Computed values

IrNiKBr6 (space group P312, #149) | r2SCAN+U+rVV10 | zz component of the K electric-field-gradient tensor in its principal axis system -1.47 ×10²¹ V/m² | EFG asymmetry (K) 0.00 | modulus of the potassium nuclear quadrupole coupling e²Qq/h 2.14 MHz | highest K NQR frequency 1.07 MHz | zz component of the Ni electric-field-gradient tensor in its principal axis system 0.60 ×10²¹ V/m² | EFG asymmetry (Ni) 0.00
AlAgPd2 (space group P4/mmm, #123) | r2SCAN | zz component of the Al electric-field-gradient tensor in its principal axis system -0.70 ×10²¹ V/m² | EFG asymmetry (Al) 0.00 | modulus of the aluminum nuclear quadrupole coupling e²Qq/h 2.50 MHz | highest Al NQR frequency 0.749 MHz
AlThLiSi2 (space group I-4m2, #119) | r2SCAN | zz component of the Si electric-field-gradient tensor in its principal axis system 4.00 ×10²¹ V/m² | EFG asymmetry (Si) 0.80
Sn2SrP2 (space group P-3m1, #164) | r2SCAN+rVV10 | zz component of the Sr electric-field-gradient tensor in its principal axis system -0.98 ×10²¹ V/m² | EFG asymmetry (Sr) 0.00 | modulus of the strontium nuclear quadrupole coupling e²Qq/h 7.23 MHz | highest Sr NQR frequency 1.20 MHz | zz component of the Sn electric-field-gradient tensor in its principal axis system -10.0 ×10²¹ V/m² | EFG asymmetry (Sn) 0.00
Zn2Rh4Ba3 (space group C2/m, #12) | r2SCAN | zz component of the Zn electric-field-gradient tensor in its principal axis system 8.78 ×10²¹ V/m² | EFG asymmetry (Zn) 0.45 | modulus of the zinc nuclear quadrupole coupling e²Qq/h 25.9 MHz | highest Zn NQR frequency 7.49 MHz
NiLa2Se (space group Cmcm, #63) | r2SCAN+rVV10 | zz component of the Ni electric-field-gradient tensor in its principal axis system 4.57 ×10²¹ V/m² | EFG asymmetry (Ni) 0.32 | modulus of the nickel nuclear quadrupole coupling e²Qq/h 17.9 MHz | highest Ni NQR frequency 9.11 MHz | zz component of the Se electric-field-gradient tensor in its principal axis system -1.39 ×10²¹ V/m² | EFG asymmetry (Se) 0.87
CaCuVTe3 (space group P21/m) | r2SCAN+rVV10 | zz component of the Ca electric-field-gradient tensor in its principal axis system 1.41 ×10²¹ V/m² | EFG asymmetry (Ca) 0.94 | modulus of the calcium nuclear quadrupole coupling e²Qq/h 1.39 MHz | highest Ca NQR frequency 0.270 MHz | zz component of the Cu electric-field-gradient tensor in its principal axis system 1.21 ×10²¹ V/m² | EFG asymmetry (Cu) 0.29
Al2Pt2HfMg (space group P-3m1, #164) | r2SCAN | zz component of the Mg electric-field-gradient tensor in its principal axis system -1.24 ×10²¹ V/m² | EFG asymmetry (Mg) 0.00 | modulus of the magnesium nuclear quadrupole coupling e²Qq/h 5.94 MHz | highest Mg NQR frequency 1.78 MHz | EFG asymmetry (Hf) 0.00
GaRhZr (space group P-62m, #189) | r2SCAN | zz component of the Zr electric-field-gradient tensor in its principal axis system 2.30 ×10²¹ V/m² | EFG asymmetry (Zr) 0.70 | modulus of the zirconium nuclear quadrupole coupling e²Qq/h 9.77 MHz | highest Zr NQR frequency 2.71 MHz | zz component of the Ga electric-field-gradient tensor in its principal axis system 3.71 ×10²¹ V/m² | EFG asymmetry (Ga) 0.21
Mn3VS8 (space group P63mc) | r2SCAN | zz component of the Mn electric-field-gradient tensor in its principal axis system -0.62 ×10²¹ V/m² | EFG asymmetry (Mn) 0.60 | modulus of the manganese nuclear quadrupole coupling e²Qq/h 4.91 MHz | highest Mn NQR frequency 1.39 MHz | zz component of the V electric-field-gradient tensor in its principal axis system 1.88 ×10²¹ V/m² | EFG asymmetry (V) 0.00
Ca4AcO(BO3)3 (space group Cm) | r2SCAN | zz component of the Ac electric-field-gradient tensor in its principal axis system 22.0 ×10²¹ V/m² | EFG asymmetry (Ac) 0.47
AlMo3B4 (space group Pmmm, #47) | r2SCAN | zz component of the Al electric-field-gradient tensor in its principal axis system -0.23 ×10²¹ V/m² | EFG asymmetry (Al) 0.54 | modulus of the aluminum nuclear quadrupole coupling e²Qq/h 0.804 MHz | highest Al NQR frequency 0.229 MHz
V5P3 (space group P63/mcm, #193) | r2SCAN | zz component of the P electric-field-gradient tensor in its principal axis system 3.63 ×10²¹ V/m² | EFG asymmetry (P) 0.34
VScSi (space group P4/nmm, #129) | r2SCAN | zz component of the Sc electric-field-gradient tensor in its principal axis system -1.79 ×10²¹ V/m² | EFG asymmetry (Sc) 0.00 | modulus of the scandium nuclear quadrupole coupling e²Qq/h 9.50 MHz | highest Sc NQR frequency 2.04 MHz | zz component of the V electric-field-gradient tensor in its principal axis system 0.74 ×10²¹ V/m² | EFG asymmetry (V) 0.00
AlPtRhTi (space group I-4m2, #119) | r2SCAN | zz component of the Al electric-field-gradient tensor in its principal axis system 0.41 ×10²¹ V/m² | EFG asymmetry (Al) 0.00 | modulus of the aluminum nuclear quadrupole coupling e²Qq/h 1.44 MHz | highest Al NQR frequency 0.431 MHz
In2MnO5 (space group Pnma, #62) | r2SCAN+U | zz component of the Mn electric-field-gradient tensor in its principal axis system -4.10 ×10²¹ V/m² | EFG asymmetry (Mn) 0.11 | modulus of the manganese nuclear quadrupole coupling e²Qq/h 32.7 MHz | highest Mn NQR frequency 9.79 MHz